Calculated properties

Within DFT (r2SCAN), the hafnium zirconium palladium arsenide Hf2ZrPd4As4 [Pm, no. 6] is found to have an average volume per atom of 18.0 A^3/atom.
Within DFT-PBEsol, Zn2PCl2 [C2/m, no. 12] (with the lattice vectors of Hg2PCl2) is found to have a lowest optical phonon frequency at Γ (imaginary shown as negative) of -66.02 cm^-1, an ε_∞ (isotropic average) of 5.818 and a n_avg (long-wavelength limit, mean over directions) of 2.412.
the Mg-Ir-Al compound Mg2Ir2Al [P4/mbm, no. 127] was studied in DFT (r2SCAN), where its product of resistivity and electron mean free path along the least favourable axis equals 57.6 ×10⁻¹⁶ Ω m².
Within hybrid DFT (HSE06), a germanium–germanium defect pair (Ge(Si)–Ge(Si)) in 4H-silicon carbide is found to have an association energy for (Ge(Si)–Ge(Si))^× from Ge(Si)^× + Ge(Si)^× (energy cost of separating the pair) of -0.03 eV.
Within r2SCAN+rVV10 and r2SCAN, the rubidium praseodymium chloride Rb2PrCl5 [Pnma, no. 62] is found to have a conduction-band Fröhlich electron–phonon coupling constant of 8.63 and a mean longitudinal optical phonon energy of 24 meV.
Na3TcO5 [P3121] was studied in hybrid DFT (HSE06), where its calculated direct gap E_g^dir equals 3.06 eV and its calculated fundamental gap including spin–orbit effects equals 3.03 eV.
Within DFT (r2SCAN), Sc4Au2ZnGa [R-3m] is found to have a G-modulus of 32.3 GPa, a modulus of elasticity in tension of 87.4 GPa, a Poisson's coefficient ν of 0.35, a density of 7.70 g/cc, a K of 97.4 GPa and a universal anisotropy of 2.4.
La2SiO5 (100) (P21/c)/Si2CN4 (100) (Aea2) was studied in r2SCAN+rVV10, where its work of separation equals 1.11 J m-2, its minimum distance across the interface d_min equals 1.66 Å and its interface dipole potential step ΔV equals -1.49 eV.